Calculated properties

VMo$_{2}$Mn$_{6}$Si$_{3}$ (space group C2/m) was studied in HISS, where its cell volume V equals 271.6 Å³ and its number of formula units Z equals 2.
Hg$_{5}$Se$_{2}$Te$_{3}$ (space group R3m) was studied in Stillinger-Weber (force field), where its cell volume V (hexagonal axes) equals 941.9 Å³ and its number of formula units Z equals 3.
Ni$_{4}$TiSiO$_{8}$ (space group F-43m) was studied in rigid-ion Morse (force field), where its cell volume V equals 563.1 Å³ and its number of formula units Z equals 4.
Within PBEsol, Zn$_{3}$SeTe$_{2}$ (space group I4/mmm) is found to have a cell volume V (12 atoms) of 257.0 Å³.